Simulation summary

According to r2SCAN shifted to the HSE06 gap, BaSrH2F6 (C2/c, #15) has a zero-frequency electronic refractive index of 1.48, an electronic contribution to the dielectric constant of 2.20, a n(589 nm) of 1.49, a birefringence in the long-wavelength limit of 0.028, a birefringence at 589 nm of 0.028 and an Abbe number of 100.

According to r2SCAN+rVV10 shifted to the HSE06 gap, C15H14BrN2O3V (Pc) has a zero-frequency electronic refractive index of 1.87, an electronic contribution to the dielectric constant of 3.50, a n(589 nm) of 1.94, a birefringence in the long-wavelength limit of 0.220, a birefringence at 589 nm of 0.276 and an Abbe number of 15.

According to r2SCAN+rVV10 shifted to the HSE06 gap, C3H8N2O (P21/c) has a zero-frequency electronic refractive index of 1.57, an electronic contribution to the dielectric constant of 2.47, a n(589 nm) of 1.59, a birefringence in the long-wavelength limit of 0.084, a birefringence at 589 nm of 0.087 and an Abbe number of 56.

At the r2SCAN shifted to the HSE06 gap level, BaCu2O2 (I4_1/amd, #141) shows a zero-frequency electronic refractive index of 2.24, an electronic contribution to the dielectric constant of 5.00, a n(589 nm) of 2.37, a birefringence in the long-wavelength limit of 0.025, a birefringence at 589 nm of 0.048 and a direct optical absorption onset E_onset at 1 μm⁻¹ of 2.76 eV.

According to r2SCAN shifted to the HSE06 gap, CuIn2S3Cl (R-3m, #166) has a zero-frequency electronic refractive index of 2.52, an electronic contribution to the dielectric constant of 6.34, a n(589 nm) of 2.72, a birefringence in the long-wavelength limit of 0.178, a birefringence at 589 nm of 0.183 and a direct optical absorption onset E_onset at 1 μm⁻¹ of 1.55 eV.

According to r2SCAN shifted to the HSE06 gap, Na2BeSnF6 (P1, #1) has a zero-frequency electronic refractive index of 1.51, an electronic contribution to the dielectric constant of 2.29, a n(589 nm) of 1.54, a birefringence in the long-wavelength limit of 0.028, a birefringence at 589 nm of 0.032 and an Abbe number of 35.

At the r2SCAN+rVV10 shifted to the HSE06 gap level, Zr2I3Cl3 (P-62m) shows a zero-frequency electronic refractive index of 2.75, an electronic contribution to the dielectric constant of 7.59, a birefringence in the long-wavelength limit of 1.654, a birefringence at 589 nm of 1.371, a direct optical absorption onset E_onset at 1 μm⁻¹ of 1.16 eV and a calculated excess of the optical onset over the energy gap of 0.28 eV.

According to r2SCAN+rVV10 shifted to the HSE06 gap, C18H22N4O4 (P-1, #2) has a zero-frequency electronic refractive index of 1.73, an electronic contribution to the dielectric constant of 3.01, a n(589 nm) of 1.78, a birefringence in the long-wavelength limit of 0.410, a birefringence at 589 nm of 0.484 and an Abbe number of 18.

According to r2SCAN shifted to the HSE06 gap, GeSe (R3m) has a zero-frequency electronic refractive index of 4.38, an electronic contribution to the dielectric constant of 19.2, a n(589 nm) of 4.94, a birefringence in the long-wavelength limit of 0.143, a birefringence at 589 nm of 1.066 and a direct optical absorption onset E_onset at 1 μm⁻¹ of 0.90 eV. In experiments on GeSe (Pnma), the refractive index is 4.25 (at 589 nm).

At the r2SCAN+rVV10 shifted to the HSE06 gap level, Zn(HSeO3)2·4H2O (C2/c, #15) shows a zero-frequency electronic refractive index of 1.61, an electronic contribution to the dielectric constant of 2.61, a n(589 nm) of 1.63, a birefringence in the long-wavelength limit of 0.074, a birefringence at 589 nm of 0.079 and an Abbe number of 50.

According to r2SCAN+U shifted to the HSE06 gap, NaCrTi2O6 (C2/c, #15) has a zero-frequency electronic refractive index of 2.01, an electronic contribution to the dielectric constant of 4.02, a n(589 nm) of 2.06, a birefringence in the long-wavelength limit of 0.050, a birefringence at 589 nm of 0.056 and an Abbe number of 26.

According to r2SCAN shifted to the HSE06 gap, Mg3HgO4 (Pmn21) has a zero-frequency electronic refractive index of 1.90, an electronic contribution to the dielectric constant of 3.62, a n(589 nm) of 1.99, a birefringence in the long-wavelength limit of 0.041, a birefringence at 589 nm of 0.055 and a direct optical absorption onset E_onset at 1 μm⁻¹ of 2.82 eV.

At the r2SCAN+rVV10 shifted to the HSE06 gap level, YOCl (R-3m, #166) shows a zero-frequency electronic refractive index of 1.84, an electronic contribution to the dielectric constant of 3.39, a n(589 nm) of 1.87, a birefringence in the long-wavelength limit of 0.022, a birefringence at 589 nm of 0.024 and an Abbe number of 49.

According to r2SCAN+U shifted to the HSE06 gap, Mn2CrO4 (C2/c, #15) has a zero-frequency electronic refractive index of 2.15, an electronic contribution to the dielectric constant of 4.62, a n(589 nm) of 2.25, a birefringence in the long-wavelength limit of 0.162, a birefringence at 589 nm of 0.182 and a direct optical absorption onset E_onset at 1 μm⁻¹ of 2.72 eV.

At the r2SCAN shifted to the HSE06 gap level, BeSnP2 (I-42d, #122) shows a zero-frequency electronic refractive index of 3.08, an electronic contribution to the dielectric constant of 9.50, a n(589 nm) of 3.44, a birefringence in the long-wavelength limit of 0.122, a birefringence at 589 nm of 0.175 and a direct optical absorption onset E_onset at 1 μm⁻¹ of 2.58 eV.

According to r2SCAN shifted to the HSE06 gap+SOC, AuAsP2O8 (C2/m, #12) has a zero-frequency electronic refractive index of 1.74, an electronic contribution to the dielectric constant of 3.01, a n(589 nm) of 1.77, a birefringence in the long-wavelength limit of 0.078, a birefringence at 589 nm of 0.103 and an Abbe number of 20.

At the r2SCAN+U shifted to the HSE06 gap level, Sr2BiNiO6 (I4/m, #87) shows a zero-frequency electronic refractive index of 2.66, an electronic contribution to the dielectric constant of 7.07, a n(589 nm) of 3.25, a birefringence in the long-wavelength limit of 0.092, a birefringence at 589 nm of 1.034 and a direct optical absorption onset E_onset at 1 μm⁻¹ of 1.79 eV.

According to r2SCAN shifted to the HSE06 gap, Na5BiO5 (C2/m, #12) has a zero-frequency electronic refractive index of 1.85, an electronic contribution to the dielectric constant of 3.41, a n(589 nm) of 1.95, a birefringence in the long-wavelength limit of 0.027, a birefringence at 589 nm of 0.032 and a direct optical absorption onset E_onset at 1 μm⁻¹ of 2.94 eV.

According to r2SCAN shifted to the HSE06 gap, CsLiHfF6 (P-31c, #163) has a zero-frequency electronic refractive index of 1.43, an electronic contribution to the dielectric constant of 2.04, a n(589 nm) of 1.44, a birefringence in the long-wavelength limit of 0.000, a birefringence at 589 nm of 0.000 and an Abbe number of 88.

According to r2SCAN+rVV10 shifted to the HSE06 gap, C17H9Cl2NO3Pb (P-1) has a zero-frequency electronic refractive index of 2.08, an electronic contribution to the dielectric constant of 4.32, a n(589 nm) of 2.41, a birefringence in the long-wavelength limit of 0.611, a birefringence at 589 nm of 1.121 and a direct optical absorption onset E_onset at 1 μm⁻¹ of 2.28 eV.

At the r2SCAN shifted to the HSE06 gap level, Na5GeP3 (P2_1/c, #14) shows a zero-frequency electronic refractive index of 2.62, an electronic contribution to the dielectric constant of 6.89, a n(589 nm) of 3.12, a birefringence in the long-wavelength limit of 0.069, a birefringence at 589 nm of 0.172 and a direct optical absorption onset E_onset at 1 μm⁻¹ of 1.96 eV.

According to r2SCAN shifted to the HSE06 gap, KNb3O6(SeO3)2 (Pbcm, #57) has a zero-frequency electronic refractive index of 2.04, an electronic contribution to the dielectric constant of 4.18, a n(589 nm) of 2.11, a birefringence in the long-wavelength limit of 0.099, a birefringence at 589 nm of 0.112 and an Abbe number of 24.

At the r2SCAN+rVV10 shifted to the HSE06 gap level, Cs2SiTe4 (C2/m) shows a zero-frequency electronic refractive index of 2.38, an electronic contribution to the dielectric constant of 5.67, a n(589 nm) of 2.73, a birefringence in the long-wavelength limit of 0.412, a birefringence at 589 nm of 0.741 and a direct optical absorption onset E_onset at 1 μm⁻¹ of 2.43 eV.

According to r2SCAN+rVV10 shifted to the HSE06 gap, PrTbH2Br4 (P-6m2, #187) has a zero-frequency electronic refractive index of 2.08, an electronic contribution to the dielectric constant of 4.33, a n(589 nm) of 2.14, a birefringence in the long-wavelength limit of 0.087, a birefringence at 589 nm of 0.103 and an Abbe number of 24.

According to r2SCAN shifted to the HSE06 gap, Li3AgPu2Se6 (C2/m, #12) has a zero-frequency electronic refractive index of 3.28, an electronic contribution to the dielectric constant of 10.8, a n(589 nm) of 2.48, a birefringence in the long-wavelength limit of 0.718, a birefringence at 589 nm of 0.569 and a direct optical absorption onset E_onset at 1 μm⁻¹ of 0.99 eV.

At the r2SCAN shifted to the HSE06 gap level, Sr2CuCrO3S (P4/nmm, #129) shows a zero-frequency electronic refractive index of 2.23, an electronic contribution to the dielectric constant of 4.96, a n(589 nm) of 2.32, a birefringence in the long-wavelength limit of 0.014, a birefringence at 589 nm of 0.015 and an Abbe number of 16.

According to r2SCAN+U+rVV10 shifted to the HSE06 gap, Rb3Cd2MnCl9 (P-3m1, #164) has a zero-frequency electronic refractive index of 1.76, an electronic contribution to the dielectric constant of 3.09, a n(589 nm) of 1.79, a birefringence in the long-wavelength limit of 0.001, a birefringence at 589 nm of 0.001 and an Abbe number of 33.

At the r2SCAN+rVV10 shifted to the HSE06 gap level, NaTl2InCl6 (P2_1/c, #14) shows a zero-frequency electronic refractive index of 1.90, an electronic contribution to the dielectric constant of 3.60, a n(589 nm) of 1.94, a birefringence in the long-wavelength limit of 0.007, a birefringence at 589 nm of 0.008 and an Abbe number of 28.

At the r2SCAN+U shifted to the HSE06 gap level, YUO4 (R-3m, #166) shows a zero-frequency electronic refractive index of 2.18, an electronic contribution to the dielectric constant of 4.74, a n(589 nm) of 2.24, a birefringence in the long-wavelength limit of 0.113, a birefringence at 589 nm of 0.109 and an Abbe number of 20.

At the r2SCAN shifted to the HSE06 gap level, K2Cd2IrO6 (C2/m) shows a zero-frequency electronic refractive index of 2.51, an electronic contribution to the dielectric constant of 6.29, a n(589 nm) of 3.30, a birefringence in the long-wavelength limit of 0.757, a birefringence at 589 nm of 1.672 and a direct optical absorption onset E_onset at 1 μm⁻¹ of 1.64 eV.

At the r2SCAN shifted to the HSE06 gap level, TlAg2PO4 (I222) shows a zero-frequency electronic refractive index of 2.07, an electronic contribution to the dielectric constant of 4.27, a n(589 nm) of 2.14, a birefringence in the long-wavelength limit of 0.113, a birefringence at 589 nm of 0.144 and an Abbe number of 19.

According to r2SCAN shifted to the HSE06 gap+SOC, KBiCd2F8 (Pmmm, #47) has a zero-frequency electronic refractive index of 1.65, an electronic contribution to the dielectric constant of 2.72, a n(589 nm) of 1.67, a birefringence in the long-wavelength limit of 0.022, a birefringence at 589 nm of 0.024 and an Abbe number of 40.